According to DFT (PBE), KCrF3 in C2/m has a density of 3.21 g/cm³, an energy above competing phases of 114 meV/atom and a cohesive energy of 4.18 eV/atom. According to r²SCAN+U, Cs2MnO4 in Cmc21 has a density of 4.26 g/cm³. According to DFT (r2SCAN), Mg₂CdZn₃ in R-3m has a density of 5.61 g/cm³, an energy above competing phases of 56 meV/atom, a cohesive energy of 1.57 eV/atom and a states at Fermi level of 0.24 per eV per atom. According to r²SCAN+rVV10, RbNbO3 in I-43m has a density of 5.58 g/cm³ and a cohesive energy of 5.99 eV/atom. According to DFT (r2SCAN), NiBe₅B₂ in I4/mcm has a density of 3.16 g/cm³, an energy above competing phases of 254 meV/atom, a cohesive energy of 4.46 eV/atom and a states at Fermi level of 0.25 per eV per atom. According to r²SCAN+rVV10, KMnAs in P4/nmm has a density of 3.86 g/cm³, an energy above competing phases of -152 meV/atom and a cohesive energy of 3.17 eV/atom. At the r²SCAN+U level, LiNiF₄ in P2 shows a density of 3.78 g/cm³ and an energy above competing phases of 59 meV/atom. According to r²SCAN+U+rVV10, PbMnO₃ in R-3 has a density of 7.00 g/cm³. According to r²SCAN+rVV10, EuTl2As2 in R-3m has a density of 8.13 g/cm³, an energy above competing phases of 62 meV/atom, a cohesive energy of 3.18 eV/atom and a states at Fermi level of 0.27 per eV per atom. According to DFT (PBEsol), YCu2ScTe4 in Cmm2 has a density of 6.31 g/cm³. According to DFT (PBEsol), Ba2LaBiO6 in Fm-3m has a density of 7.01 g/cm³. At the DFT (r2SCAN) level, Tl₂ZnI₄ in P2₁ shows a density of 5.69 g/cm³, an energy above competing phases of -9 meV/atom and a cohesive energy of 2.27 eV/atom.